{"compound": "monoclinic AuSi₄Sb₂", "space_group": "C2/m, monoclinic", "system": "-1% biaxial strain in the (001) plane", "method": "r2SCAN", "cell length a [Å]": 13.70, "cell parameter along the b axis [Å]": 3.763, "lattice constant c [Å]": 6.341, "D_calc [g/cc]": 6.118, "mean nearest-neighbour (NN) spacing [Å]": 2.494, "min. Sb–1NN distance [Å]": 2.601}
{"compound": "monoclinic sodium vanadium sulfide NaV₅S₈", "space_group": "Cm, monoclinic", "method": "HSE06", "calculated smallest valence-to-conduction band separation at the same k-point [eV]": 1.28}